formula & symmetry & case & theory & remark & result \\
\hline
Sc2SbTe & P63/mmc & - & r2SCAN & - & principal plasma energy ratio ħω_p,mid/ħω_p,max 1; solar-weighted absorptance of a planar surface 60 %; luminous transmittance in daylight (10 nm film) 43 %; −ε′/ε″ (633 nm) 0.00; reflectivity R(λ = 633 nm) 34 %; reflectance difference between polarizations at 633 nm 2 points \\
K2CdSiSe4 & I-42m & - & r2SCAN & - & wavenumber of the lowest-lying optical phonon at the Brillouin zone centre (negative if imaginary) 62.23 1/cm \\
Ag4Cd2Al3 & Amm2 & - & r2SCAN & - & net magnetic moment μ 0.00 Bohr magnetons per atom \\
Sc2Rh6P & Fm-3m & - & r2SCAN & - & imaginary part of the dielectric constant due to interband transitions at 0.5 eV 58; imaginary part of the dielectric constant due to interband transitions at 0.75 eV 30; imaginary part of the dielectric constant due to interband transitions at 1 eV 16; imaginary part of the dielectric constant due to interband transitions at 1.25 eV 17; imaginary part of the dielectric constant due to interband transitions at 1.5 eV 26; imaginary part of the dielectric constant due to interband transitions at 2 eV 30 \\
Mn2WGe & I4/mmm & - & r2SCAN & - & mean atomic volume 14.2 Å3/atom \\
ScCuSnS3 & P21/m & keeping the YCuSnS3 lattice & PBEsol & without LO-TO splitting & highest optical phonon frequency at Γ 285 1/cm \\
SrCrO(AsO4) & C2/c & - & r2SCAN+U & - & n(Cr 3d) per atom summed over filled states 4.1; Cr 3d-band center vs. VBM (occupied states) -2.68 eV; n(As 4s) per atom summed over filled states 0.5; As 4s-band center vs. VBM (occupied states) -10.59 eV; n(As 4p) per atom summed over filled states 1.2; As 4p-band center vs. VBM (occupied states) -7.03 eV \\
Sc7C2Cl10 & C2/m & - & r2SCAN & - & net magnetic moment μ 0.00 Bohr magnetons per atom \\
GeVI4 & C2/m & - & r2SCAN+U+rVV10 & - & net magnetic moment μ 0.50 Bohr magnetons per atom \\
Sc2Ni4ZnGa3 & P-4m2 & - & r2SCAN & - & mean atomic volume 14.7 Å3/atom \\
Li3Mn2NpSe6 & C2/m & - & r2SCAN & - & partial DOS of Mn 3d states at E_F per eV and Mn atom 0.49; partial DOS of Np 6d states at E_F per eV and Np atom 0.084; partial DOS of Np 5f states at E_F per eV and Np atom 0.41; partial DOS of Se 4p states at E_F per eV and Se atom 0.56 \\
Ag2SnSe2S & Cmc21 & neutral Se vacancy, Se-rich & r2SCAN+rVV10 & - & unrelaxed E_form 2.01 eV; change in total magnetic moment 0.0 μ_B \\